DFT results

At the r2SCAN+U level, monoclinic InVSbO6 (C2/c) shows an elastic constant C44 of 75.1 GPa, an elastic constant C55 of 81.2 GPa, an elastic constant C66 of 99.3 GPa, an elastic constant C15 of -2.9 GPa, an elastic constant C25 of 7.5 GPa and an elastic constant C35 of 3.2 GPa.